First-principles data

When Ag₃Ta [Pm3̄m] is calculated with SevenNet-0 (machine-learned potential), the cell volume V is 72.00 Å³, the number of formula units Z is 1 and the volume per atom is 18.00 Å³.
When TaMnCoAl [F-43m] is calculated with HSE06, the cell volume V (16 atoms) is 203.5 Å³.
When Be₃Al₂Si₆O₁₈ beryl is calculated with HSE06+D3, the cell volume V is 668.7 Å³ and the number of formula units Z is 2.
When potassium tribromide [R3̄m] is calculated with PBEsol+D3(BJ), the cell volume V (hexagonal axes) is 517.5 Å³ and the number of formula units Z is 3.
When Ru₂TaTi [P4/mmm] is calculated with AM05, the cell volume V (Z = 1) is 58.79 Å³.
When MgTe [F-43m] is calculated with r²SCAN, the cell volume V (8 atoms) is 269.6 Å³.
We ran PBEsol on CoAg₂Mo [Cmcm] and found that its cell volume V (Z = 4) is 236.7 Å³.
We ran HSE12s on In₄MgAgLa [P4/mmm] and found that its cell volume V is 179.7 Å³ and its number of formula units Z is 1.
When Sn₂Au₂Sr [P2₁/m] is calculated with PBEsol, the cell volume V is 246.3 Å³ and the number of atoms in the cell is 10.
We ran HSE06 on Rh₃Ru₅ [Amm2] and found that its cell volume V is 212.4 Å³ and its number of atoms in the cell is 16.
When Zn3TlPAs2 [P-6m2] is calculated with r²SCAN, the cell volume V is 151.7 Å³ and the number of atoms in the cell is 7.
We ran PBE on OsTbB₂ [Pnma] and found that its cell volume V (Z = 4) is 201.9 Å³.
When GaZnGd [P6₃/mmc] is calculated with r²SCAN, the cell volume V is 122.6 Å³ and the number of atoms in the cell is 6.
When W₅Ta₃ [Cmmm] is calculated with PET-OMat-S (machine-learned potential), the cell volume V (Z = 2) is 269.3 Å³.
When Al₂HfSc₄ [R3̄m] is calculated with r²SCAN, the cell volume V (hexagonal axes, 21 atoms) is 449.6 Å³ and the volume per atom is 21.41 Å³.
When GdN₃O₉ [P2₁/c] is calculated with r2SCAN+rVV10, the cell volume V (52 atoms) is 650.5 Å³ and the volume per atom is 12.51 Å³.